Computed values

DFT-r2SCAN predicts that YNiSn2 [Cmcm, No. 63] has a DOS at EF of 0.41 per eV per atom. DFT-r2SCAN predicts that Ni2AuZn3 [P4/mmm, No. 123] has a DOS at EF of 0.36 per eV per atom. DFT-r2SCAN predicts that La2IrGe3 [Pmm2, No. 25] has a DOS at EF of 0.50 per eV per atom. DFT-r2SCAN predicts that PdAuSn4 [P2_1/c, No. 14] has a DOS at EF of 0.40 per eV per atom. DFT-r2SCAN gives La3Ir2PtZn3 [P-62m, No. 189] a DOS at EF of 0.52 per eV per atom. DFT-r2SCAN gives Ni6AsP [Amm2] a DOS at EF of 0.71 per eV per atom. DFT-r2SCAN gives CeCu2Sn2 [P4/nmm, No. 129] a DOS at EF of 0.46 per eV per atom. r²SCAN+rVV10 predicts that Mn2TaSe6 [C2/m, No. 12] has a DOS at EF of 0.32 per eV per atom. DFT-r2SCAN predicts that YVB4 [P6/mmm, No. 191] has a DOS at EF of 0.21 per eV per atom. DFT-r2SCAN gives Y6Cu2Au [Immm, No. 71] a DOS at EF of 0.81 per eV per atom. DFT-r2SCAN gives V7Ni6 [R-3m, No. 166] a DOS at EF of 0.90 per eV per atom. DFT-r2SCAN predicts that CaNi2Sn [P6_3/mmc, No. 194] has a DOS at EF of 0.53 per eV per atom. DFT-r2SCAN predicts that Hf2ZnIn [P4/mmm, No. 123] has a DOS at EF of 0.69 per eV per atom. DFT-r2SCAN gives CaPa2F11 [Ibam, No. 72] a DOS at EF of 0.57 per eV per atom. r²SCAN+rVV10 gives BaAu3Bi [C2/m, No. 12] a DOS at EF of 0.30 per eV per atom. DFT-r2SCAN predicts that Y2AuSn3 [Fmmm, No. 69] has a DOS at EF of 0.42 per eV per atom. DFT-r2SCAN gives PdCu4Ag [Cmmm, No. 65] a DOS at EF of 0.28 per eV per atom. DFT-r2SCAN predicts that CsAg2CeF8 [I422] has a DOS at EF of 0.75 per eV per atom. r²SCAN+rVV10 predicts that Hg4TeSe2S [I-42m, No. 121] has a DOS at EF of 0.006 per eV per atom. DFT-r2SCAN predicts that Ta6CrGa2 [P-62m] has a DOS at EF of 0.75 per eV per atom. DFT-r2SCAN gives ScMg2In4 [Cmmm, No. 65] a DOS at EF of 0.38 per eV per atom. DFT-r2SCAN gives Pd3Zn [Pmmn, No. 59] a DOS at EF of 0.71 per eV per atom. DFT-r2SCAN predicts that Ni4Cu3Zn2 [C2/m] has a DOS at EF of 0.48 per eV per atom. DFT-r2SCAN gives SrPd2InGa2 [P-3m1] a DOS at EF of 0.28 per eV per atom.